When Sr2SiSe2S2 in P21/m is calculated with DFT-HSE06, the electronic dielectric constant is 4.75, the real part of the refractive index is 2.18, the birefringence Δn is 0.030, the sub-gap reflectivity R is 0.138 and the electronic part of the polarisability (α_el) is 23.7 Å³ per formula unit.
When ZnLiNO4 in I-4 is calculated with AM05, the electron band mass is 0.57 m_0.
When GaBaLiN2 in C2/m is calculated with DFT-r2SCAN, the m*_DOS (electrons) is 0.29 m_0, the electron effective density of states (Nc) at room temperature is 3.9e+18 cm⁻³, the energy separation to the next conduction band is 0.99 eV, the valence-band hole effective mass is 1.0 m_0, the hole density-of-states effective mass is 2.8 m_0 and the effective valence band density of states (300 K) is 1.2e+20 cm⁻³.
When Ta2O5 in Cmmm (ε_biax = +2.4% in the (010) plane) is calculated with r²SCAN+D3(BJ)-ATM, the strain energy per atom is 25.47 meV per atom and the mean biaxial stress (tension positive) is 11.89 GPa.
We ran DFT (LDA) on an ultrathin sheet of Te2As2Se and found that its valence band maximum below the vacuum level is 5.19 eV.
When Zn2V in I4/mmm is calculated with DFT-r2SCAN, the theoretical band gap E_g is 0.00 eV.
When beta-PbO2 is calculated with HSE06 with spin–orbit coupling, the undoped Seebeck coefficient α at room temperature (scattering rate ∝ DOS) is -117 μV K⁻¹, the undoped Seebeck coefficient α at 600 K (scattering rate ∝ DOS) is -84 μV K⁻¹ and the undoped Seebeck coefficient α at 900 K (scattering rate ∝ DOS) is -69 μV K⁻¹.
We ran DFT-r2SCAN on ZnRh3Y2 in P63/mmc and found that its 4d orbital population per Y atom (occupied states) is 2.1, its mean energy of the filled yttrium 4d states measured from the Fermi level is -2.22 eV, its 4d orbital population per Rh atom (occupied states) is 8.4, its mean energy of the filled rhodium 4d states measured from the Fermi level is -2.21 eV, its 3d orbital population per Zn atom (occupied states) is 9.9 and its mean energy of the filled zinc 3d states measured from the Fermi level is -7.06 eV.
We ran DFT-r2SCAN on Pt6YB2 in P6/mmm and found that its EFG V_zz (Y) is 9.98 ×10²¹ V/m², its Y quadrupolar asymmetry parameter η_Q is 0.00 and its B quadrupolar asymmetry parameter η_Q is 0.00.
When SnCaSCl2 in Imm2 is calculated with r²SCAN+rVV10, the volume is 28.8 A^3/atom.
We ran DFT-r2SCAN on CaRa2PoO6 in Fm-3m and found that its mean net atomic charge of Ra from Bader analysis is 1.63 e, its mean net atomic charge of Ca from Bader analysis is 1.59 e, its mean net atomic charge of Po from Bader analysis is 2.98 e and its mean net atomic charge of O from Bader analysis is -1.30 e.
When PuLiCsCl6 in P-31c is calculated with r²SCAN+rVV10, the Li–Cl nearest-neighbor distance is 2.56 Å, the Pu–Cl nearest-neighbor distance is 2.60 Å and the Cs–Cl nearest-neighbor distance is 3.42 Å.
When Sr4Te3 in R-3m is calculated with DFT-r2SCAN, the magnetic moment is 0.00 μ_B/atom.
When AgRb2Cl3 in Pnma is calculated with DFT-r2SCAN, the r2SCAN gap without SOC is 3.56 eV.
We ran DFT-r2SCAN on Cu2Ca in P6/mmm (remark: metallic, and in good metals electrons carry most of the heat) and found that its B/G ratio is 2.31, its longitudinal sound velocity v_L is 4.41 km s⁻¹, its transverse wave speed c_T is 2.31 km s⁻¹, its v_m is 2.58 km s⁻¹, its Debye characteristic temperature is 286 K and its glass limit of κ_lat is 0.70 W/mK.
We ran DFT-r2SCAN on ZnGaON in Pmc21 and found that its compression modulus is 160 GPa.
We ran r²SCAN+U+rVV10 on Mn3FeO8 in R-3m and found that its manganese site moment is 2.69 μB and its iron site moment is 2.00 μB.
When MgP6N12H4 in Cmce is calculated with DFT-r2SCAN, the compression modulus is 113 GPa.
When AcRbGeSe4 in P21/m is calculated with r²SCAN+rVV10, the energy above the convex hull is 0.0 meV per atom, the cohesive energy is 4.21 eV per atom, the ρ is 5.30 g/cm³ and the formation energy per atom including spin-orbit coupling is -1.415 eV per atom.
When ScZr3Cu4 in P4/mmm is calculated with DFT-HSE06, the theoretical band gap E_g is 0.00 eV.
When YGd3O6 in R-3 is calculated with DFT-r2SCAN, the energy above the convex hull is 15 meV per atom, the cohesive energy is 7.07 eV per atom and the ρ is 7.00 g/cm³.
When Rh2Mg3La2 in C2/m is calculated with DFT-r2SCAN, the density of states at the Fermi energy is 0.49 per eV per atom.
We ran DFT-r2SCAN on RhNi3Y4 in Pmm2 and found that its absorptive part of the interband relative permittivity at 0.5 eV is 31, its absorptive part of the interband relative permittivity at 0.75 eV is 21, its absorptive part of the interband relative permittivity at 1 eV is 29, its absorptive part of the interband relative permittivity at 1.25 eV is 32, its absorptive part of the interband relative permittivity at 1.5 eV is 29 and its absorptive part of the interband relative permittivity at 2 eV is 21.
We ran r²SCAN+rVV10 on CmAt3 in R-3 and found that its theoretical minimum vertical gap between the valence and conduction bands is 2.36 eV and its theoretical E_gap with SO coupling is 1.30 eV.
When Ag3MgSc in Cmcm is calculated with DFT-r2SCAN, the optical absorption per unit volume of a small spherical particle in water between 400 and 700 nm is 25 μm²/μm³ and the optical absorption per unit volume of a small spherical particle in water between 700 and 1350 nm is 6.2 μm²/μm³.
We ran r²SCAN+U on a Mn2Sr3O8(01-12) slab in R-3m (O-terminated, with Sr, O and Mn beneath) and found that its outward displacement of the outermost O atoms relative to the slab centre is 0.19 Å.
We ran DFT-r2SCAN on Sn4Ca in Imma and found that its unscreened Drude plasma frequency ħω_p is 5.68 eV, its smallest principal value of unscreened ħω_p is 3.93 eV, its lowest plasmon excitation energy is 13.12 eV, its plasmonic quality factor −ε_1/ε_2 at 633 nm is 0.91, its solar energy absorption of an opaque layer is 22 % and its visible light transmittance of a 10 nm film is 16 %.
When PtPd2Sr4 in R-3m is calculated with DFT-r2SCAN, the lightness in the CIE L*a*b* color space is 76, the CIELAB a* is -1, the CIELAB yellow-blue coordinate b* is 1 and the chroma in the CIE L*a*b* colour space is 1.
We ran DFT-r2SCAN on Ca4GeP4 in P42/nmc (at 300 K) and found that its median free path of the heat carriers is 51 nm, its median velocity of the phonons responsible for heat conduction is 3.2 km s⁻¹ and its median relaxation time of heat-carrying phonons is 15 ps.
We ran DFT-HSE06 on chalcopyrite CdGeP2 in I-42d (ε_biax = +1% in the (001) plane, all other strains zero) and found that its lowest zone-centre optic mode frequency (negative when imaginary) is 68.09 1/cm.
When Ta4GaC3 in P63/mmc is calculated with DFT-r2SCAN, the degree of current spin polarization (negative when minority-spin dominated) is 0.00 %, the min. plasma freq. over all directions is 3.69 eV, the maximum plasma frequency over all directions is 4.20 eV, the bulk resistivity times mean free path, ρ_0λ is 17.0 10⁻¹⁶ Ω m², the best-axis ρλ product is 15.7 10⁻¹⁶ Ω m² and the resistivity × electron MFP, worst axis is 20.5 10⁻¹⁶ Ω m².
We ran r²SCAN+U on Rb4NiF6 in R-3c and found that its nickel site moment is 1.75 μB and its fluorine site moment is 0.03 μB.